Computed values

At the PBEsol on HSE06 bands + spin-orbit coupling level, holes in Li2TaNbO6 in R3 (remark: The conductivity mass isn't shown to be converged with the carriers' mesh of wavevectors; Along at least one direction, the mobility isn't converged) shows an effective density of states (300 K) of 13 ×10¹⁹ per cm³, a model-predicted Seebeck coefficient α at a doping level of 1e18 cm⁻³ and T = 300 K of 620 μV K⁻¹, a modeled maximum power factor at room temperature of 5.8 μW/(cm K²), an ion-clamped dielectric constant of 4.50, a static dielectric constant of 36.2 and a phonon cutoff energy of 109 meV.